Bi₂NiHfO₆ in P2₁/c / r2SCAN+U / ratio of bulk modulus to shear modulus 2.40 / compressional wave velocity 5.05 km s⁻¹ / shear wave velocity 2.61 km s⁻¹ / average acoustic velocity 2.93 km s⁻¹ / θD 372 K / minimum lattice thermal conductivity κ_min 1.0 W/(m K)